{"formula": "Cu3BiTe4", "sg": "P-43m", "xc": "LDA", "volume [Å³/atom]": 27.2}
{"formula": "La6SiP2Se3 (001) surface", "sg": "C2/m", "case": "top layer half a layer of P, then La, Se, La and P", "xc": "r²SCAN+rVV10", "work function [eV]": 3.05}
{"formula": "BaLaAuTeSe2", "sg": "Cmcm", "xc": "HSE06 + SOC", "undoped Seebeck coefficient (a, 900 K) [μV/K]": 36, "undoped Seebeck coefficient (b, 900 K) [μV/K]": -854, "undoped Seebeck coefficient (c, 900 K) [μV/K]": 303}
{"formula": "Ba3Rh2O9", "sg": "R-3c", "xc": "r2SCAN", "largest spin moment within a sphere [μB]": 1.03, "best other order less best altermagnet [meV per magnetic atom]": -45}
{"formula": "YTi2N3", "sg": "I4/mmm", "case": "at 6 GPa", "xc": "PBEsol", "calculated band gap [eV]": 0.00}
{"formula": "Mg7Al22O40", "sg": "Cm", "xc": "HSE06", "calculated band gap [eV]": 5.60}
{"formula": "Ca2Ni5C3", "sg": "P4/mbm", "xc": "r2SCAN", "nearest neighbours (C–C) [Å]": 1.34, "nearest neighbours (Ni–C) [Å]": 1.84, "nearest neighbours (Ca–C) [Å]": 2.72}
{"formula": "Li2BaPaF8", "sg": "I-4", "xc": "r²SCAN shifted to the HSE06 gap", "onset of direct absorption at 1 per μm [eV]": 4.02, "calculated onset above band gap [eV]": 0.66, "onset of direct absorption at 10 per μm [eV]": 6.10, "direct absorption at 589 nm [per μm]": 0.00, "efficiency of an ideal solar cell 0.5 μm thick by direct absorption [%]": 0.2}
{"formula": "Sc3Ir4Zn", "sg": "P4/mmm", "xc": "r2SCAN", "electrons per atom (filled shells, Sc 3d)": 1.9, "band centre from the Fermi level (filled shells, Sc 3d) [eV]": -2.67, "electrons per atom (filled shells, Ir 5d)": 8.2, "band centre from the Fermi level (filled shells, Ir 5d) [eV]": -2.70, "electrons per atom (filled shells, Zn 3d)": 10, "band centre from the Fermi level (filled shells, Zn 3d) [eV]": -7.06}
{"formula": "Sc3Pt3Al8", "sg": "C2/m", "xc": "r2SCAN", "interband ε2 (0.5 eV)": 61, "interband ε2 (0.75 eV)": 45, "interband ε2 (1 eV)": 39, "interband ε2 (1.25 eV)": 32, "interband ε2 (1.5 eV)": 26, "interband ε2 (2 eV)": 20}
{"formula": "AgScSeS", "sg": "R3m", "xc": "HSE06 + SOC", "undoped conductivity over relaxation time (a, 900 K) [×10¹⁸ per Ω m s]": 0.00012, "undoped conductivity over relaxation time (c, 900 K) [×10¹⁸ per Ω m s]": 6.8e-05}
{"formula": "VCrP2", "sg": "P-3m1", "xc": "r2SCAN", "electrons per atom (filled shells, V 3d)": 4.0, "band centre from the Fermi level (filled shells, V 3d) [eV]": -2.28, "electrons per atom (filled shells, Cr 3d)": 5.1, "band centre from the Fermi level (filled shells, Cr 3d) [eV]": -2.57, "electrons per atom (filled shells, P 3p)": 3.8, "band centre from the Fermi level (filled shells, P 3p) [eV]": -4.02}
{"formula": "In2Al3PAs4", "sg": "R3m", "case": "neutral As monovacancy (next to 4 In), 40-atom cell", "xc": "PBEsol", "remark": "doubtful: the moment doesn't fit the electron count, so bands are partly filled on this k-mesh", "calculated gap between filled and empty levels [eV]": 0.000}
{"formula": "Ag2Al", "sg": "Cmc21", "xc": "r2SCAN", "lowest optical phonon at the zone centre (negative if imaginary) [cm⁻¹]": 64.14}
{"formula": "Sc2Cu2Zn3 (001) surface", "sg": "C2/m", "case": "top layer Zn, then Sc", "xc": "r2SCAN", "work function [eV]": 4.17}
{"formula": "NaNp2F9", "sg": "Pnma", "xc": "r2SCAN", "nearest neighbours (Np–F) [Å]": 2.25, "nearest neighbours (Na–F) [Å]": 2.39}
{"formula": "alpha-quartz SiO2", "sg": "P3221", "case": "Ga on Si's site", "xc": "HSE06", "net spin moment (charge +1) [μB]": 2, "net spin moment (charge 0) [μB]": 1, "net spin moment (charge -1) [μB]": 0}
{"formula": "LaMg4Pt", "sg": "Pmma", "xc": "r2SCAN", "interband ε2 (3 eV)": 7.2, "interband ε2 (5 eV)": 4.6}
{"formula": "CaSnBr4 (100) surface", "sg": "C2/m", "xc": "r²SCAN+rVV10", "surface semilocal electron affinity [eV]": 3.69, "surface semilocal ionisation energy [eV]": 6.47}
{"formula": "NaAgSnSe3", "sg": "P21/m", "xc": "r²SCAN+rVV10", "nearest neighbours (Ag–Se) [Å]": 2.62, "nearest neighbours (Sn–Se) [Å]": 2.63, "nearest neighbours (Na–Se) [Å]": 2.85}
{"formula": "Sr3Pd", "sg": "Cmcm", "xc": "r²SCAN+rVV10", "shear modulus [GPa]": 10.6, "Young's modulus [GPa]": 27.0, "Poisson ratio": 0.27, "density [g/cm³]": 3.96, "hydrostatic bulk modulus [GPa]": 19.0, "universal anisotropy index": 0.50}
{"formula": "Cs3Er2I9", "sg": "P63/mmc", "xc": "HSE06", "remark": "4f levels left out", "calculated band gap [eV]": 3.54}
{"formula": "Y2RhIrAl", "sg": "Imm2", "xc": "r2SCAN", "unscreened plasma energy of free electrons [eV]": 3.56, "least unscreened plasma energy over polarisations [eV]": 2.44, "lowest plasmon [eV]": 13.07, "sunlight absorbed by an opaque piece [%]": 45, "daylight through a 10 nm film [%]": 33, "width of hyperbolic range [eV]": 0.00}
{"formula": "TiRuRhAl", "sg": "F-43m", "xc": "r2SCAN", "mean phonon frequency [cm-1]": 237, "Debye temperature of the mean phonon frequency [K]": 456, "widest phonon gap [cm-1]": 16, "zero point energy [meV/atom]": 44.2, "isochoric specific heat at 298 K [J/(g K)]": 0.319}